CoNiSi2 (space group P21), dilute Sb solute
functional: r²SCAN
enthalpy of solution of Sb: 2.65 eV
heat of solution of antimony at its solubility limit: 2.65 eV
misfit volume of Sb: 10.6 Å^3
ΔH$_{sol}$(saturation) − ΔH$_{sol}$(elemental reference): 0.00 eV

CrIrSbO$_{6}$ (space group P4$_{2}$nm)
functional: r2SCAN+U
bulk modulus: 241 GPa

MnRh$_{2}$Ir (space group I-4m2)
functional: r²SCAN
Mn-projected spin moment magnitude from a calculation with spin-orbit coupling: 3.69 Bohr magnetons

Sr2Mg2PdPtSi4 (space group C222), +2.25% biaxial strain in the (100) plane
functional: GGA-PBEsol
lowest zone-center optical phonon frequency (negative if imaginary): 77.06 cm⁻¹

CeNi$_{2}$Al$_{3}$ (space group P6/mmm)
functional: vdW-DF-cx
unit-cell edge length a: 5.253 Å
cell parameter along the c axis: 4.008 Å
measured: a = 5.28, c = 4.04 Å (CaCu5 type superstructure)

A15 V3Ge (space group Pm-3n), V migration by the vacancy mechanism, path: the easiest that leads in all three directions
functional: r2SCAN on a learned potential's paths
3D migration barrier: 1.83 eV

YIrC (space group P4$_{2}$/mmc)
functional: r²SCAN
σ$_{abs}$/V for a small spherical nanoparticle in water at λ = 400–700 nm: 21 μm²/μm³
σ$_{abs}$/V for a small spherical nanoparticle in water at λ = 700–1350 nm: 7.8 μm²/μm³

LiCoPO$_{4}$ (space group C2/c)
functional: r2SCAN+U
P rms displacement from equilibrium along a, ⟨u_a²⟩^(1/2), at 298 K: 0.062 Å
b-axis RMS displacement of P at 298 K: 0.060 Å
√⟨u_c²⟩ of P at 298 K: 0.066 Å
O rms displacement from equilibrium along a, ⟨u_a²⟩^(1/2), at 298 K: 0.085 Å
b-axis RMS displacement of O at 298 K: 0.079 Å
√⟨u_c²⟩ of O at 298 K: 0.079 Å

FeNiPd$_{4}$ (space group C2/m)
functional: r²SCAN
DOS at the Fermi level: 0.77 per eV per atom

CrBe$_{12}$ (space group I4/mmm)
functional: r²SCAN
unscreened free-electron (Drude) plasma energy: 4.41 eV
minimum unscreened ħω_p over polarizations: 3.89 eV
lowest bulk plasmon energy: 19.86 eV
α$_{s}$ (opaque sample): 46 %
daylight transmittance of a 10 nm film: 27 %
hyperbolic bandwidth: 0.00 eV

Rb$_{6}$Si$_{2}$O$_{7}$ (space group P2$_{1}$/c), hole-type charge carriers
functional: r2SCAN + spin-orbit coupling
remark: The holes are so heavy that they may hop rather than move in bands, which the calculation assumes
thermopower S with 1e+18 carriers/cm³ at 600 K: 743 μV/K
thermopower S with 1e+19 carriers/cm³ at 600 K: 544 μV/K
thermopower S with 1e+20 carriers/cm³ at 600 K: 346 μV/K
thermopower S with 1e+21 carriers/cm³ at 600 K: 149 μV/K

Nd$_{3}$AgSiSe$_{7}$ (space group P6$_{3}$), at 300 K
functional: r2SCAN+rVV10
phonon frequency below which 50% of the heat is carried: 37 cm⁻¹
phonon frequency below which 90% of the heat is carried: 81 cm⁻¹

Ni$_{3}$CuGe$_{2}$ (space group Imma)
functional: r²SCAN
Cu-site V$_{zz}$: -0.43 ×10²¹ V/m²
η of the EFG at Cu: 0.85
magnitude of C$_{Q}$(Cu): 2.29 MHz
highest zero-field quadrupole resonance frequency of the Cu nuclei: 1.28 MHz

C4H8MnN2O6 (space group C2/c)
functional: r2SCAN + spin-orbit coupling
magnetocrystalline anisotropy coefficient: 0.0073 MJ/m³
magnetic anisotropy energy (MAE): 0.0093 meV per magnetic atom

Pb5V3O12Cl (space group P63/m)
functional: r²SCAN
magnitude of C$_{Q}$(Cl): 0.209 MHz
highest zero-field quadrupole resonance frequency of the Cl nuclei: 0.104 MHz

Fe$_{5}$Co$_{2}$Pt (space group R3m), +4.5% biaxial strain in the (0001) plane
functional: HSE
mean density of states in a window of roughly ±0.2 eV centred on E$_{F}$: 0.271 states/eV per atom
spin polarization near the Fermi level: -9.35 %
maximum local spin moment: 3.412 Bohr magnetons
elastic strain energy: 53.61 meV/atom
avg. in-plane stress (+ = tension): 14.07 GPa